Simulation summary

K₂Cr₃Hf₄Si₃O₂₄ [C2] by r²SCAN → unit cell volume (Z = 2) 1148 Å³, volume per atom 15.94 Å³